orthorhombic CaIrP (Pmc21) | r2SCAN meta-GGA | average imaginary part of the interband relative permittivity (800–2500 nm): 19
orthorhombic BaAu2GeSe4 (I222) | r2SCAN+rVV10 shifted to the HSE06 gap | static refractive index n(0): 2.75 | optical dielectric constant: 7.57 | refractive index at a wavelength of 589 nm: 3.15 | birefringence Δn at long wavelengths: 0.229 | birefringence at 589 nm: 0.369 | photon energy hν at the 1 per micron onset of direct absorption: 2.16 eV
rhombohedral Bi2MgHfO6 (R3) | HSE06 hybrid DFT | theoretical band-gap energy: 4.27 eV
tetragonal PbSiAs2 (I-42d) | DFT-LDA | E_form: 0.04 eV/atom
Ta12W12Os5Au3 (Im-3), (321) surface | r2SCAN meta-GGA | surface energy γ: 3.13 J/m²
orthorhombic Cs2CaSe2 (Ibam), (010) surface plane | r2SCAN+rVV10 | surface energy γ: 0.23 J/m²
rhombohedral Bi3Se4(0001)/rhombohedral zinc hexafluorostannate (01-12) interface | r2SCAN+rVV10 | closest atomic contact across the interface: 2.89 Å | interface dipole potential: -1.25 eV
hexagonal Zr4CuInC2 (P-6m2) | r2SCAN meta-GGA | mass density: 6.87 g/cc
orthorhombic Sc3Zn3Al (Imm2) | r2SCAN meta-GGA | average Bader volume per Sc atom: 13.1 Å3 | average Bader volume per Zn atom: 24.2 Å3 | average Bader volume per Al atom: 18.0 Å3
monoclinic CuCd2NpO6 (C2/m) | r2SCAN shifted to the HSE06 gap | n(589 nm) nearly ⊥ bc: 2.23 | refractive index along the b axis at 589 nm: 2.40 | index of refraction at 589 nm for light polarized 8° from the c-axis: 2.43
rhombohedral SrAgAl2 (R3m) | r2SCAN meta-GGA | density of electronic states at εF: 0.38 per eV per atom
triclinic Ni8Pd6Cu (P-1) | r2SCAN meta-GGA | number of 3d electrons per nickel atom in filled states: 8.8 | occupied Ni 3d band center relative to the Fermi level: -2.04 eV | number of 4d electrons per palladium atom in filled states: 9.3 | occupied Pd 4d band center relative to the Fermi level: -3.24 eV | number of 3d electrons per copper atom in filled states: 9.8 | occupied Cu 3d band center relative to the Fermi level: -2.50 eV